Computed values

HSE06 predicts that BiRhSe [P2<sub>1</sub>/c, monoclinic] has a theoretical E<sub>g</sub> (with SOC) of 0.00 eV. r²SCAN predicts that BaCu<sub>3</sub>Sb<sub>2</sub> [C2/m, monoclinic] has a theoretical E<sub>g</sub> (with SOC) of 0.00 eV. r²SCAN gives Pd<sub>2</sub>AgAu [P4/mmm, tetragonal] a theoretical E<sub>g</sub> (with SOC) of 0.00 eV. r²SCAN gives La6Pt2In [C2/m] a theoretical E<sub>g</sub> (with SOC) of 0.00 eV. r²SCAN predicts that Sr6PtAu2 [Pnnm] has a theoretical E<sub>g</sub> (with SOC) of 0.00 eV. r²SCAN predicts that Au<sub>2</sub>InTe [P4/mmm, tetragonal] has a theoretical E<sub>g</sub> (with SOC) of 0.00 eV. HSE06 predicts that Sr<sub>11</sub>Lu<sub>24</sub>MgO<sub>48</sub> [Imm2, orthorhombic] has a theoretical E<sub>g</sub> (with SOC) of 4.73 eV. Experimentally, TlS (R-3m) has an optical gap of 1.0 eV (α-NaFeO2 type, normal conditions, approximate, optical absorption). HSE06 predicts that TlS [R-3m] has a theoretical E<sub>g</sub> (with SOC) of 0.00 eV. r²SCAN predicts that CePt2GeSi [P4/nmm] has a theoretical E<sub>g</sub> (with SOC) of 0.00 eV. r²SCAN gives V<sub>6</sub>W<sub>5</sub>Ge [Immm, orthorhombic] a theoretical E<sub>g</sub> (with SOC) of 0.00 eV. r²SCAN gives TaFe<sub>2</sub>Pt<sub>8</sub> [C2/m, monoclinic] a theoretical E<sub>g</sub> (with SOC) of 0.00 eV. r²SCAN gives HfPd<sub>8</sub>Ga<sub>2</sub> [C2/m, monoclinic] a theoretical E<sub>g</sub> (with SOC) of 0.00 eV. r²SCAN predicts that LaPt<sub>3</sub>Sn [I4mm, tetragonal] has a theoretical E<sub>g</sub> (with SOC) of 0.00 eV. HSE06 predicts that Ca<sub>9</sub>CdO<sub>10</sub> [C2/m, monoclinic] has a theoretical E<sub>g</sub> (with SOC) of 5.08 eV. r²SCAN predicts that Pd<sub>5</sub>PtSn<sub>2</sub> [Pbam, orthorhombic] has a theoretical E<sub>g</sub> (with SOC) of 0.00 eV. HSE06 gives a random alloy of SrSi<sub>x</sub>Ge<sub>1−x</sub>O<sub>3</sub> (x = 0.375) [C2/c, monoclinic] a theoretical E<sub>g</sub> (with SOC) of 5.51 eV, a theoretical direct band gap of 5.64 eV and a theoretical band-gap bowing of 0.88 eV. r2SCAN+rVV10 predicts that Sr<sub>2</sub>Pt<sub>2</sub>Sb [Immm, orthorhombic] has a theoretical E<sub>g</sub> (with SOC) of 0.00 eV. HSE06 gives CaTeSe2 [P4/mmm] a theoretical E<sub>g</sub> (with SOC) of 0.00 eV. r²SCAN predicts that MgTiAu<sub>2</sub> [Pmmm, orthorhombic] has a theoretical E<sub>g</sub> (with SOC) of 0.00 eV. HSE06 gives a random alloy of Cu<sub>x</sub>Ag<sub>1−x</sub>GaSe<sub>2</sub> (x = 0.5) [I-42d, tetragonal] a theoretical E<sub>g</sub> (with SOC) of 1.28 eV and a theoretical band-gap bowing of 0.28 eV. HSE06 predicts that Ca<sub>12</sub>(SeO)(O<sub>2</sub>)<sub>5</sub>F<sub>12</sub> [P1, triclinic] has a theoretical E<sub>g</sub> (with SOC) of 4.43 eV. r2SCAN+rVV10 gives TlRhNpSe<sub>3</sub> [Cmcm, orthorhombic] a theoretical E<sub>g</sub> (with SOC) of 0.00 eV. r2SCAN+rVV10 predicts that Bi$_{2}$IrMg$_{6}$ [Immm] has a theoretical E<sub>g</sub> (with SOC) of 0.00 eV. r²SCAN predicts that ScAu2Al2 [P4/nmm] has a theoretical E<sub>g</sub> (with SOC) of 0.00 eV. r2SCAN+rVV10 gives Li<sub>4</sub>TbHo<sub>3</sub>Te<sub>8</sub> [R-3m, rhombohedral] (remark: 4f levels left out) a theoretical E<sub>g</sub> (with SOC) of 0.93 eV. r²SCAN predicts that Ti<sub>2</sub>WSi<sub>2</sub> [P4/mbm, tetragonal] has a theoretical E<sub>g</sub> (with SOC) of 0.00 eV. HSE06 predicts that a random alloy of InV<sub>x</sub>P<sub>1−x</sub>O<sub>4</sub> (x = 0.25) [Cmcm, orthorhombic] has a theoretical E<sub>g</sub> (with SOC) of 4.58 eV, a theoretical direct band gap of 4.93 eV and a theoretical band-gap bowing of 0.15 eV. r²SCAN gives MgTi<sub>2</sub>Ir<sub>3</sub> [P4/mmm, tetragonal] a theoretical E<sub>g</sub> (with SOC) of 0.00 eV. HSE06 predicts that Y<sub>8</sub>PtSe<sub>3</sub>S<sub>4</sub> [R-3m, rhombohedral] has a theoretical E<sub>g</sub> (with SOC) of 0.00 eV. HSE06 predicts that K12BaY13BiS25 [P1] has a theoretical E<sub>g</sub> (with SOC) of 1.74 eV. HSE06 predicts that SrY<sub>6</sub>Te<sub>8</sub> [Fm-3m, cubic] has a theoretical E<sub>g</sub> (with SOC) of 0.00 eV. HSE06 gives a random alloy of Zr(S<sub>1−x</sub>O<sub>x</sub>)<sub>2</sub> (x = 0.372) [P-3m1, trigonal] (remark: The cell didn't keep the structure that is given, since its atoms lie 0.35 Å (rms) from their sites, so its values are those of a distorted form) a theoretical E<sub>g</sub> (with SOC) of 2.35 eV.